Formula & Symmetry & System & Theory & Remark & Result \\
\hline
tetragonal NdMg2Pd9 & P4/mmm, no. 123 & neutral point defect Va_Pd, 1c site (0.5, 0.5, 0), under Pd-rich conditions & r²SCAN & - & unrelaxed E_form 1.16 eV; change in the non-4f part of the net moment 0.0 μ_B \\
Co3B & Pnma & neutral Co vacancy, site 4c at 0.02 0.25 0.13, Co-rich & r²SCAN & - & unrelaxed E_form 1.68 eV \\
tetragonal AgZn2InTe4 & I-42m, no. 121 & neutral point defect Va_Zn, in the zinc-rich limit & r²SCAN+rVV10 & - & unrelaxed E_form 2.41 eV; ΔM_net 0.0 μ_B \\
τ-MnAl & P4/mmm & neutral Mn vacancy, Mn-rich & r²SCAN & - & unrelaxed E_form 1.63 eV; ΔM_net 3.3 μ_B \\
Ba4Ir3O10 & Cmce & neutral O vacancy, site 16g at 0.23 0.11 0.97, O-rich & r²SCAN & - & unrelaxed E_form 3.54 eV; ΔM_net 0.0 μ_B \\
D022 TaNi3 & I4/mmm, no. 139 & neutral point defect Va_Ni, 2b site (0, 0, 0.5), under Ni-rich conditions & r²SCAN & - & unrelaxed E_form 1.75 eV; ΔM_net 0.0 μ_B \\
monoclinic Y6N5 & C2/m, no. 12 & neutral point defect Va_Y, 8j site at (0.24, 0.17, 0.25), Y-rich conditions & r²SCAN & - & unrelaxed E_form 5.86 eV \\
tetragonal LuMn4Al8 & I4/mmm, no. 139 & neutral point defect Va_Mn, in the manganese-rich limit & r²SCAN & - & unrelaxed E_form 1.95 eV; ΔM_net 3.3 μ_B \\
wurtzite BeO & P63mc & neutral O vacancy, O-rich & r²SCAN & - & unrelaxed E_form 8.05 eV; ΔM_net 0.0 μ_B \\
Ir2Al9 & P21/c & neutral Al vacancy, site 2a at 0 0 0, Al-rich & r²SCAN & - & unrelaxed E_form 1.99 eV; ΔM_net 0.0 μ_B \\
cubic VAl10 & Fd-3m, no. 227 & neutral point defect Va_V, in the vanadium-rich limit & r²SCAN & - & unrelaxed E_form 3.09 eV; ΔM_net 0.0 μ_B \\
hexagonal Th7Ru3 & P6_3mc, no. 186 & neutral point defect Va_Th, 6c site (0.46, 0.54, 0.51), under Th-rich conditions & r²SCAN & - & unrelaxed E_form 2.66 eV; ΔM_net 0.0 μ_B \\
hexagonal YMn6Ge6 & P6/mmm, no. 191 & neutral point defect Va_Mn, in the manganese-rich limit & r²SCAN & - & unrelaxed E_form 1.67 eV; ΔM_net 0.2 μ_B \\
orthorhombic Sc2SbS & Pnma, no. 62 & neutral point defect Va_Sb, in the antimony-rich limit & r²SCAN & - & unrelaxed E_form 3.97 eV; ΔM_net 0.0 μ_B \\
trigonal Sc2ZrN3 & P-3m1, no. 164 & neutral point defect Va_Zr, in the zirconium-rich limit & r²SCAN & - & unrelaxed E_form 5.71 eV; ΔM_net 0.0 μ_B \\
tetragonal AgZn2GaSe4 & I-42m, no. 121 & neutral point defect Va_Se, in the selenium-rich limit & r²SCAN & - & unrelaxed E_form 4.08 eV; ΔM_net 0.0 μ_B \\
CsMn(SCN)3 & P21/c & neutral S vacancy, site 4e at 0.48 0.62 0.84, S-rich & r²SCAN & - & unrelaxed E_form 1.63 eV; ΔM_net 0.0 μ_B \\
Mn5Ge2 & Ibam & neutral Mn vacancy, site 4a at 0 0 0.25, Mn-rich & r²SCAN & - & unrelaxed E_form 0.67 eV; ΔM_net 0.1 μ_B \\
monoclinic Sr11Mg2Si10 & C2/m, no. 12 & neutral point defect Va_Si, 4i, frac. coords. 0.24 0 0.25, μ_Si at the Si-rich limit & r²SCAN & - & unrelaxed E_form 2.24 eV; ΔM_net 0.1 μ_B \\
triclinic Mn4Al11 & P-1, no. 2 & neutral point defect Va_Al, 2i, frac. coords. 0.07 0.84 0.32, μ_Al at the Al-rich limit & r²SCAN & - & unrelaxed E_form 1.64 eV; ΔM_net -1.5 μ_B \\
tetragonal GeV4Se8 & I-4m2, no. 119 & neutral point defect Va_Ge, in the germanium-rich limit & r²SCAN & - & unrelaxed E_form 1.19 eV; ΔM_net -2.4 μ_B \\
monoclinic Ti2Te & C2/m, no. 12 & neutral point defect Va_Te, 4i, frac. coords. 0.43 0 0.8, μ_Te at the Te-rich limit & r²SCAN & - & unrelaxed E_form 3.43 eV; ΔM_net 1.5 μ_B \\
hexagonal Sc5Si3 & P6_3/mcm, no. 193 & neutral point defect Va_Sc, Wyckoff 4d, x = 1/3, y = 2/3, z = 0, scandium-rich growth & r²SCAN & - & unrelaxed E_form 3.07 eV; ΔM_net 0.0 μ_B \\
hexagonal Y5Ge3C & P6_3/mcm, no. 193 & neutral point defect Va_C, in the carbon-rich limit & r²SCAN & Another defect let the crystal relax to a form that is 5 meV per atom lower, so the crystal may be unstable, though in a metal so small a gain may come from the sampling of k-points & unrelaxed E_form 0.34 eV \\